Simulation summary

V3RhC [C2/m] by DFT (r2SCAN) -> V 3d projected DOS at the Fermi level (states/eV per V atom) 1.10, Rh 4d projected DOS at the Fermi level (states/eV per Rh atom) 0.54, C 2p projected DOS at the Fermi level (states/eV per C atom) 0.053
C20H12Br5I [P-1] by r2SCAN+rVV10 -> main component V_zz of the EFG tensor at I 113 ×10²¹ V/m², I-site field-gradient asymmetry parameter 0.13, magnitude of the I quadrupole coupling constant 1874 MHz, highest I NQR frequency 560 MHz
Ti4C3P [P63/mmc] by DFT (r2SCAN) -> Ti 3d projected DOS at the Fermi level (states/eV per Ti atom) 0.49, C 2p projected DOS at the Fermi level (states/eV per C atom) 0.072, P 3p projected DOS at the Fermi level (states/eV per P atom) 0.19
Mn5Al [Cmmm], (010) surface plane by RPBE (remark: relaxed again to a volume 8% smaller than its try's) -> RPBE adsorption energy of O -1.29 eV, RPBE adsorption energy of C 0.47 eV, carbon adsorption energy minus oxygen adsorption energy calculated with the RPBE functional 1.76 eV
rock-salt YbTe by HSE06+D3 -> calculated energy band gap 1.0 eV [experiment: band gap 2.0 eV]
ZnGaAlTe4 [I-4] by r2SCAN and r2SCAN+rVV10 -> electronic dielectric constant 8.15, vibrational part of the static dielectric constant 2.41, refraction index 2.85, n_max − n_min 0.019, reflectance in the transparent region below the gap 0.231, electronic polarisability 35.7 Å³ per formula unit
SrTe3O8 [P42/m], O vacancy, site 8k at 0.19 0.59 0.19 by r2SCAN with HSE06 band edges (remark: further charges may be stable) -> luminescence band width at 300 K for capture of an electron by the defect with charge +2 0.66 eV
ZrMnFe [Imma], (100) surface plane by DFT (r2SCAN) -> γ_surf 2.1 J m-2
CdMnSe2 [Cm], biaxial ε_∥ = -1.6%, (001) plane by DFT-PBEsol -> average volume per atom 25 Å³/atom
ScGeIF5 [Cm] by r2SCAN+rVV10 -> modulus of rigidity 17 GPa, Young modulus 42 GPa
La3Bi5O12 [I-43m] by DFT (r2SCAN) -> highest linear electro-optical (Pockels) coefficient 3.28 pm/V, maximum electro-optic figure of merit n³r 33.4 pm/V, max. EO figure of merit n³r/ε_r (ε_r parallel to the field) 1.77 pm/V, refraction index 2.168
Sr9Pb3N2 [P-3m1] by DFT (r2SCAN) -> main component V_zz of the EFG tensor at N 0.16 ×10²¹ V/m², N-site field-gradient asymmetry parameter 0.00, magnitude of the N quadrupole coupling constant 0.079 MHz, highest N NQR frequency 0.059 MHz